Simulation summary

Task: estimate the r²SCAN+rVV10 with HSE06 band edges result for the BiAlO$_{3}$(11-20) (R3c)/SrTiO$_{3}$(110) (Pm-3m) heterointerface.
Answer: band offset VBM(BiAlO$_{3}$) − VBM(SrTiO$_{3}$) -0.0347 eV

Q: What does r²SCAN+rVV10 with HSE06 band edges give for the Bi$_{2}$O$_{2}$Se(103) (I4/mmm)/AgAlS$_{2}$(101) (I-42d) heterointerface?
A: The band offset VBM(Bi$_{2}$O$_{2}$Se) − VBM(AgAlS$_{2}$) is -0.286 eV and the band offset CBM(Bi$_{2}$O$_{2}$Se) − CBM(AgAlS$_{2}$) is -2.53 eV.

Task: estimate the r²SCAN+rVV10 with HSE06 band edges result for the HfGeO$_{4}$(001) (I4$_{1}$/a)/MgCN$_{2}$(01-12) (R-3m) heterointerface.
Answer: band offset VBM(HfGeO$_{4}$) − VBM(MgCN$_{2}$) -2.13 eV and band offset CBM(HfGeO$_{4}$) − CBM(MgCN$_{2}$) -0.913 eV

Task: estimate the r²SCAN+rVV10 with HSE06 band edges result for the LaAlO$_{3}$(11-20) (R-3c)/AlSb(110) (F-43m) heterointerface.
Answer: band offset VBM(LaAlO$_{3}$) − VBM(AlSb) -3.73 eV and band offset CBM(LaAlO$_{3}$) − CBM(AlSb) -0.0425 eV

Q: What does r²SCAN+rVV10 with HSE06 band edges give for the ZnS(110) (F-43m)/Ga$_{2}$Se$_{3}$(010) (Cc) heterointerface?
A: The band offset VBM(ZnS) − VBM(Ga$_{2}$Se$_{3}$) is -0.415 eV and the band offset CBM(ZnS) − CBM(Ga$_{2}$Se$_{3}$) is 0.933 eV.

Task: estimate the r²SCAN+rVV10 with HSE06 band edges result for the InP(110) (F-43m)/Ba$_{3}$MgNb$_{2}$O$_{9}$(11-20) (P-3m1) heterointerface.
Answer: band offset VBM(InP) − VBM(Ba$_{3}$MgNb$_{2}$O$_{9}$) 2.73 eV and band offset CBM(InP) − CBM(Ba$_{3}$MgNb$_{2}$O$_{9}$) -0.14 eV

Task: estimate the r²SCAN+rVV10 with HSE06 band edges result for P42/mnm GeO2(110) on F-43m BN(110).
Answer: band offset VBM(GeO$_{2}$) − VBM(BN) -1.99 eV and band offset CBM(GeO$_{2}$) − CBM(BN) -4.03 eV

Task: estimate the r²SCAN+rVV10 with HSE06 band edges result for the Bi$_{2}$In$_{4}$S$_{9}$(100) (P2$_{1}$/m)/NaLuS$_{2}$(10-14) (R-3m) heterointerface.
Answer: band offset VBM(Bi$_{2}$In$_{4}$S$_{9}$) − VBM(NaLuS$_{2}$) -1.10 eV and band offset CBM(Bi$_{2}$In$_{4}$S$_{9}$) − CBM(NaLuS$_{2}$) -2.05 eV

Task: estimate the r²SCAN+rVV10 with HSE06 band edges result for the BaHfN$_{2}$(001) (P4/nmm)/KMgF$_{3}$(100) (Pm-3m) heterointerface.
Answer: band offset VBM(BaHfN$_{2}$) − VBM(KMgF$_{3}$) 5.45 eV and band offset CBM(BaHfN$_{2}$) − CBM(KMgF$_{3}$) -2.20 eV

Q: What does r²SCAN+rVV10 with HSE06 band edges give for P63/mmc MgMoN2(10-12) on R3m BaTiO3(11-20)?
A: The band offset VBM(MgMoN$_{2}$) − VBM(BaTiO$_{3}$) is 3.35 eV and the band offset CBM(MgMoN$_{2}$) − CBM(BaTiO$_{3}$) is 0.964 eV.

Task: estimate the r²SCAN+rVV10 with dielectric-dependent hybrid r²SCAN band edges result for the CdS(110) (F-43m)/CuInSe$_{2}$(110) (I-42d) heterointerface.
Answer: band offset VBM(CdS) − VBM(CuInSe$_{2}$) -1.42 eV
When the interface of CdS with CuInSe2 is measured, the valence band offset is 0.8 eV (in size, core-level XPS).

Q: What does r²SCAN+rVV10 with HSE06 band edges give for the ZrO$_{2}$(210) (Pca2$_{1}$)/GeO$_{2}$(10-10) (P3$_{1}$21) heterointerface?
A: The band offset VBM(ZrO$_{2}$) − VBM(GeO$_{2}$) is 0.855 eV and the band offset CBM(ZrO$_{2}$) − CBM(GeO$_{2}$) is 0.923 eV.

Task: estimate the r²SCAN+rVV10 with HSE06 band edges result for Fm-3m BaO(100) on P43212 ZnP2(001).
Answer: band offset VBM(BaO) − VBM(ZnP$_{2}$) -0.69 eV and band offset CBM(BaO) − CBM(ZnP$_{2}$) 0.41 eV

Task: estimate the r²SCAN+rVV10 with HSE06 band edges result for Amm2 BaTiO3(010) on P21/c SrNb2O6(010).
Answer: band offset VBM(BaTiO$_{3}$) − VBM(SrNb$_{2}$O$_{6}$) 0.512 eV and band offset CBM(BaTiO$_{3}$) − CBM(SrNb$_{2}$O$_{6}$) -0.483 eV

Task: estimate the r²SCAN+rVV10 with HSE06 band edges result for the Ga$_{2}$Se$_{3}$(010) (Cc)/SiC(110) (F-43m) heterointerface.
Answer: band offset VBM(Ga$_{2}$Se$_{3}$) − VBM(SiC) 0.11 eV and band offset CBM(Ga$_{2}$Se$_{3}$) − CBM(SiC) -0.06 eV

Q: What does r²SCAN+rVV10 with HSE06 band edges give for I-4 Cu2ZnGeTe4(001) on P42/ncm AuBr(001)?
A: The band offset VBM(Cu$_{2}$ZnGeTe$_{4}$) − VBM(AuBr) is 0.755 eV and the band offset CBM(Cu$_{2}$ZnGeTe$_{4}$) − CBM(AuBr) is -1.36 eV.

Q: What does r²SCAN+rVV10 with HSE06 band edges give for the Cs$_{2}$O(0001) (R-3m)/InSe(0001) (R3m) heterointerface?
A: The band offset VBM(Cs$_{2}$O) − VBM(InSe) is 1.04 eV and the band offset CBM(Cs$_{2}$O) − CBM(InSe) is 2.19 eV.

Q: What does r²SCAN+rVV10 with HSE06 band edges give for the CaMg$_{2}$N$_{2}$(10-11) (P-3m1)/CaGeN$_{2}$(100) (I-42d) heterointerface?
A: The band offset VBM(CaMg$_{2}$N$_{2}$) − VBM(CaGeN$_{2}$) is 1.08 eV and the band offset CBM(CaMg$_{2}$N$_{2}$) − CBM(CaGeN$_{2}$) is 0.38 eV.

Q: What does r²SCAN+rVV10 with HSE06 band edges give for the Bi$_{2}$TeO$_{6}$(110) (Cmce)/BaO(100) (Fm-3m) heterointerface, lattice match 2?
A: The band offset VBM(Bi$_{2}$TeO$_{6}$) − VBM(BaO) is -1.37 eV and the band offset CBM(Bi$_{2}$TeO$_{6}$) − CBM(BaO) is -1.63 eV.

Q: What does hybrid DFT (HSE06) give for the InP(110) (F-43m)/CuI(110) (F-43m) heterointerface (remark: not checked against measurements)?
A: The band offset VBM(InP) − VBM(CuI) is -0.33 eV and the band offset CBM(InP) − CBM(CuI) is -1.49 eV.

Task: estimate the r²SCAN+rVV10 with HSE06 band edges result for I4/mmm Ca4P2O(001) on Ia-3 Lu2O3(100).
Answer: band offset VBM(Ca$_{4}$P$_{2}$O) − VBM(Lu$_{2}$O$_{3}$) 3.42 eV and band offset CBM(Ca$_{4}$P$_{2}$O) − CBM(Lu$_{2}$O$_{3}$) -0.259 eV

Task: estimate the r²SCAN+rVV10 with HSE06 band edges result for Fm-3m SrS(100) on P42/mnm TiO2(100).
Answer: band offset VBM(SrS) − VBM(TiO$_{2}$) 2.70 eV and band offset CBM(SrS) − CBM(TiO$_{2}$) 2.75 eV

Q: What does r²SCAN+rVV10 with HSE06 band edges give for the MgSe(100) (Fm-3m)/CsAu(100) (Pm-3m) heterointerface?
A: The band offset VBM(MgSe) − VBM(CsAu) is -0.63 eV and the band offset CBM(MgSe) − CBM(CsAu) is 0.83 eV.

Q: What does r²SCAN+rVV10 with HSE06 band edges give for the CdZnTe$_{2}$(001) (P-4m2) [zincblende (100)]/HgCdTe$_{2}$(001) (P-4m2) [zincblende (100)] heterointerface, lattice match 2 (remark: not checked against measurements)?
A: The band offset VBM(CdZnTe$_{2}$) − VBM(HgCdTe$_{2}$) is -0.12 eV and the band offset CBM(CdZnTe$_{2}$) − CBM(HgCdTe$_{2}$) is 0.98 eV.

Task: estimate the r²SCAN+rVV10 with HSE06 band edges result for P4/nmm Ba2OTe(001) on P-43m Cu3TaSe4(100).
Answer: band offset VBM(Ba$_{2}$OTe) − VBM(Cu$_{3}$TaSe$_{4}$) 0.436 eV and band offset CBM(Ba$_{2}$OTe) − CBM(Cu$_{3}$TaSe$_{4}$) 0.457 eV

Task: estimate the r²SCAN+rVV10 with HSE06 band edges result for the Bi$_{2}$O$_{2}$Te(103) (I4/mmm)/TiS$_{3}$(10-1) (P2$_{1}$/m) heterointerface.
Answer: band offset VBM(Bi$_{2}$O$_{2}$Te) − VBM(TiS$_{3}$) 0.583 eV and band offset CBM(Bi$_{2}$O$_{2}$Te) − CBM(TiS$_{3}$) -0.302 eV

Q: What does r²SCAN+rVV10 with HSE06 band edges give for Imma Zn2SnO4(001) [spinel (100)] on Fm-3m SrS(100)?
A: The band offset VBM(Zn$_{2}$SnO$_{4}$) − VBM(SrS) is -1.22 eV and the band offset CBM(Zn$_{2}$SnO$_{4}$) − CBM(SrS) is -1.82 eV.

Task: estimate the r²SCAN+rVV10 with HSE06 band edges result for the GeTe(110) (Fm-3m)/TiCoSb(110) (F-43m) heterointerface.
Answer: band offset VBM(GeTe) − VBM(TiCoSb) 0.79 eV and band offset CBM(GeTe) − CBM(TiCoSb) -0.33 eV

Q: What does r²SCAN+rVV10 with HSE06 band edges give for the BaH$_{2}$(011) (Pnma)/KCl(100) (Fm-3m) heterointerface?
A: The band offset VBM(BaH$_{2}$) − VBM(KCl) is 2.31 eV and the band offset CBM(BaH$_{2}$) − CBM(KCl) is -0.402 eV.

Q: What does r²SCAN+rVV10 with HSE06 band edges give for P4/nmm AgLaOS(001) on C2/m In2Si2O7(110)?
A: The band offset VBM(AgLaOS) − VBM(In$_{2}$Si$_{2}$O$_{7}$) is 3.11 eV and the band offset CBM(AgLaOS) − CBM(In$_{2}$Si$_{2}$O$_{7}$) is 0.72 eV.

Task: estimate the r²SCAN+rVV10 with HSE06 band edges result for P42/mnm MgF2(110) on P-3m1 MgAl2C2(0001).
Answer: band offset VBM(MgF$_{2}$) − VBM(MgAl$_{2}$C$_{2}$) -7.40 eV and band offset CBM(MgF$_{2}$) − CBM(MgAl$_{2}$C$_{2}$) -0.291 eV

Q: What does r²SCAN+rVV10 with HSE06 band edges give for the KBr(110) (Fm-3m)/Zn$_{2}$SnO$_{4}$(001) (Imma) [spinel (100)] heterointerface?
A: The band offset VBM(KBr) − VBM(Zn$_{2}$SnO$_{4}$) is -0.934 eV and the band offset CBM(KBr) − CBM(Zn$_{2}$SnO$_{4}$) is 1.77 eV.